Simulation summary

We ran r²SCAN on Al₁₀Sr₇ (R3̄m, no. 166) and found that its reflectance (450 nm) is 51 %, its reflectance (550 nm) is 54 %, its reflectance (633 nm) is 55 % and its reflectance (650 nm) is 54 %. We ran r²SCAN on MoTiN₂ (P6₃/mmc, no. 194) and found that its energy of formation is -1.05 eV per atom.